BaBr₂F₈ (space group No. 82) by r2SCAN meta-GGA -> upper limit of the phonon spectrum 576 cm^-1, ωLO,max at Γ 576 cm^-1, average phonon frequency 223 cm^-1, TD derived from the average phonon frequency 428 K, largest gap in the vibrational density of states (VDOS) 84 cm^-1, zero-point energy 41.5 meV atom⁻¹
IrV3O9 (space group C2/c), W on V's site, site 8f at 0.12 0.1 0.18, in the growth that favours it most by r²SCAN with HSE06 band edges (remark: further charges may be stable) -> formation energy at the VBM for charge state 0 1.90 eV
C₃H₃CsN₂O₃S (space group No. 14) by r²SCAN+rVV10 -> elastic modulus c46 2.6 GPa
Ir₃Se₄ (space group No. 166) by vdW-DF-cx (remark: doubtful: it includes the strain energy of another functional's geometry) -> ΔHf 0.14 eV/atom
ScGa₂MoO₆ (space group No. 15) by r²SCAN+U -> elastic modulus c44 79.9 GPa, elastic modulus c55 67.0 GPa, elastic modulus c66 63.6 GPa, elastic modulus c15 -2.6 GPa, elastic modulus c25 8.4 GPa, elastic modulus c35 1.1 GPa
SbSeCl (space group No. 166), atomically thin sheet, 3 ML by HSE06+D3 -> energy of cleavage 0.18 J m⁻²
W2RuB2 (space group P4/mnc) by r2SCAN meta-GGA -> ωp 2.42 eV, root-mean-square Fermi velocity 3.01 ×10⁵ m/s, λ × ρ0 28.3 ×10⁻¹⁶ Ω m², minimum plasma frequency 2.13 eV, maximum plasma frequency 2.90 eV, ρλ along the most favorable axis 21.4 ×10⁻¹⁶ Ω m²
Cs5H3F2 (space group C2/m), +1.2% biaxial strain in the (001) plane by r²SCAN+D4 -> strain energy 0.758 meV atom⁻¹, average in-plane stress (σxx + σyy)/2 (tensile > 0) 0.339 GPa
hcp Hf (space group No. 194) by r2SCAN meta-GGA -> crystallographic density Dx 13.33 g/cm^3, unit-cell parameter a 3.195 angstrom, cell parameter along the c axis 5.031 angstrom [measured: density 13.31 g/cm³ (hexagonal, 298 K), a = 3.197, c = 5.057 Å (alpha, close-packed hexagonal)]
Co3Ni (space group R-3m) by r2SCAN meta-GGA -> σ_abs/V for a small spherical nanoparticle in water at λ = 400–700 nm 13 μm²/μm³, σ_abs/V for a small spherical nanoparticle in water at λ = 700–1350 nm 3.6 μm²/μm³
Nb₂Fe₃Ir (space group No. 166) by r2SCAN meta-GGA (remark: metallic, and in good metals electrons carry most of the heat) -> bulk-to-shear modulus ratio 2.40, speed of sound (longitudinal) 5.38 km s⁻¹, transverse elastic wave velocity vt 2.79 km s⁻¹, vm 3.12 km s⁻¹, Debye temperature 382 K, minimum phonon thermal conductivity 1.0 W/mK
InGaZnO₄ (space group No. 10), nearest-neighbor v_{Ga}–W_{In} pair, ordered alloy structure by HSE06 hybrid DFT (remark: W_In–v_Ga can rearrange into a lower defect; shallow levels aren't counted) -> max. stable charge state 2 e, lower limit of the stable charge-state range -1 e
LN-type ZnTiO₃ by r2SCAN meta-GGA -> heat capacity per unit mass at constant volume and 298 K 0.596 J/g·K
CdIn₄P₄S (space group No. 160), at 600 kelvin by r²SCAN+rVV10 -> lattice thermal conductivity (κl) along [100] 9.0 W/mK, κph ∥ b 9.0 W/mK, LTC along the c-axis 6.6 W/mK
Ba₃Pt₂O₇(010) surface (space group No. 9), BaO-terminated, with BaPt beneath by r2SCAN meta-GGA -> sphere-integrated magnetisation of the outermost platinum atoms 0.82 μ_B
Sc₂Co₅B₄ (space group No. 69) by r2SCAN meta-GGA -> real part of the dielectric function at 633 nm -2.2, absorptive part ε2 of the complex permittivity for 633 nm light 18
LuPdAl (space group No. 189) by r2SCAN meta-GGA -> electron occupation of the 5d subshell per lutetium atom 2.1, band center ε_5d − EF of occupied Lu states -2.60 eV, electron occupation of the 4f subshell per lutetium atom 14, band center ε_4f − EF of occupied Lu states -4.95 eV, electron occupation of the 4d subshell per palladium atom 9.3, band center ε_4d − EF of occupied Pd states -3.86 eV
In₀.₁₂₅Al₀.₈₇₅As₀.₈₇₅P₀.₁₂₅/InP heterojunction on a (001) InP substrate by HSE06 with spin–orbit coupling -> CBO (InP relative to In₀.₁₂₅Al₀.₈₇₅As₀.₈₇₅P₀.₁₂₅) -0.344 eV, VBO (In₀.₁₂₅Al₀.₈₇₅As₀.₈₇₅P₀.₁₂₅ relative to InP) 0.107 eV, calculated energy gap of In₀.₁₂₅Al₀.₈₇₅As₀.₈₇₅P₀.₁₂₅ 1.620 eV, calculated energy gap of InP 1.384 eV
CuS2O7 (space group P-1), on the lattice of CdS2O7 by DFT (PBEsol) (remark: doubtful) -> calculated Eg 0.25 eV
MgTe₂O₅ (space group No. 60), point defect Teᵢ by r²SCAN with HSE06 band edges (remark: further charges may be stable) -> ZPL position for hole capture by a center of charge -2 1.77 eV, reorganisation energy λ for hole capture by a centre of charge -2 1.04 eV, emission peak energy for radiative hole capture in charge state -2 0.73 eV, free-to-bound emission linewidth at room temperature (hole capture in charge state -2) 0.58 eV
TiMn3Co4 (space group Im-3m) by r2SCAN meta-GGA -> reflectivity (450 nm) 55 %, reflectivity (550 nm) 52 %, reflectivity (633 nm) 46 %, reflectivity (650 nm) 46 %
Hf₄MnRu₃ (space group No. 123) by r2SCAN meta-GGA -> real part of the dielectric function at 633 nm 12, absorptive part ε2 of the complex permittivity for 633 nm light 23
LuCuCdAs2 (space group P3m1), on the lattice of LuCuZnAs2 by r2SCAN meta-GGA -> nearest-neighbor distance averaged over all atoms 2.551 angstrom, average distance from the Cd site to its 4 nearest neighbors 2.571 angstrom
MgInAlS₄ (space group No. 91), temperature: 300 by r²SCAN+rVV10 -> lattice thermal conductivity along the most conductive direction at room temperature (BTE, r2SCAN) 6.57 W/mK, isotopically pure average lattice thermal conductivity at room temperature (r2SCAN, BTE) 6.40 W/mK, Γ_4ph/Γ_total of heat-carrying phonons at room temperature (r2SCAN, BTE) 5.0 %, phonon mean free path at which the normalized cumulative κL reaches 0.5 (BTE with r2SCAN, T = 300 K) 221.9 nm, κph,a (300 K, r2SCAN BTE) 6.27 W/mK, b-axis κl at room temperature obtained by solving the BTE with the r²SCAN functional 6.27 W/mK